Computed values

K₃Sc₂UTe₆ in C2/m; r2SCAN+rVV10; normalized first moment of the occupied U 5f projected density of states about the VBM -0.14 eV; Te 5s electron count per atom (filled states) 1.7; normalized first moment of the occupied Te 5s projected density of states about the VBM -11.24 eV; Te 5p electron count per atom (filled states) 4.8; normalized first moment of the occupied Te 5p projected density of states about the VBM -2.84 eV
TlMn2Cl5 in Cmcm; r2SCAN+U+rVV10; normalized first moment of the occupied Cl 3p projected density of states about the VBM -2.37 eV
CoAlCr₄S₈ in F-43m; r2SCAN; normalized first moment of the occupied S 3p projected density of states about the VBM -4.15 eV
K₂Cu₂PaTe₄ in C2/m; r2SCAN+rVV10; normalized first moment of the occupied Pa 5f projected density of states about the VBM -0.71 eV; Te 5s electron count per atom (filled states) 1.7; normalized first moment of the occupied Te 5s projected density of states about the VBM -11.34 eV; Te 5p electron count per atom (filled states) 4.7; normalized first moment of the occupied Te 5p projected density of states about the VBM -2.95 eV
KSbSeS in C2; r2SCAN+rVV10; normalized first moment of the occupied Se 4p projected density of states about the VBM -1.97 eV; S 3p electron count per atom (filled states) 4.8; normalized first moment of the occupied S 3p projected density of states about the VBM -2.17 eV
Ba₃In₂As₄ in Pnnm; r2SCAN+rVV10; normalized first moment of the occupied As 4s projected density of states about the VBM -9.87 eV; As 4p electron count per atom (filled states) 4.4; normalized first moment of the occupied As 4p projected density of states about the VBM -1.68 eV
Sc2SnTe4 in C2/m; r2SCAN+rVV10; normalized first moment of the occupied Te 5s projected density of states about the VBM -11.33 eV; Te 5p electron count per atom (filled states) 4.6; normalized first moment of the occupied Te 5p projected density of states about the VBM -2.79 eV
CuGa6Sb7Te8Cl24 in P-1; r2SCAN+rVV10; normalized first moment of the occupied Sb 5s projected density of states about the VBM -8.59 eV; Sb 5p electron count per atom (filled states) 2.6; Te 5s electron count per atom (filled states) 1.9; normalized first moment of the occupied Te 5s projected density of states about the VBM -10.86 eV; Te 5p electron count per atom (filled states) 4.0; normalized first moment of the occupied Te 5p projected density of states about the VBM -2.42 eV
CaAu2GeS4 in I222; r2SCAN+rVV10; normalized first moment of the occupied S 3p projected density of states about the VBM -3.41 eV
MnSb₄Se₇ in Cm; r2SCAN+rVV10; normalized first moment of the occupied Se 4p projected density of states about the VBM -2.97 eV
BaAsS₂ in C2; r2SCAN+rVV10; normalized first moment of the occupied S 3p projected density of states about the VBM -2.27 eV
AuPuI₆ in P-1; r2SCAN+rVV10; normalized first moment of the occupied I 5p projected density of states about the VBM -2.09 eV
Ag₂Al₂TeS₃ in C2; r2SCAN; normalized first moment of the occupied Te 5p projected density of states about the VBM -1.96 eV; S 3p electron count per atom (filled states) 4.8; normalized first moment of the occupied S 3p projected density of states about the VBM -3.17 eV
KLiPu₂Te₄ in Cmcm; r2SCAN+rVV10; normalized first moment of the occupied Te 5s projected density of states about the VBM -10.40 eV; Te 5p electron count per atom (filled states) 4.6; normalized first moment of the occupied Te 5p projected density of states about the VBM -1.98 eV
KTl₂PbCl₅ in Cmc2₁; r2SCAN+rVV10; normalized first moment of the occupied Pb 6s projected density of states about the VBM -6.14 eV; Pb 6p electron count per atom (filled states) 1.3; Cl 3p electron count per atom (filled states) 5.5; normalized first moment of the occupied Cl 3p projected density of states about the VBM -1.85 eV
La2IBr5 in Pm; r2SCAN+rVV10; normalized first moment of the occupied Br 4p projected density of states about the VBM -1.89 eV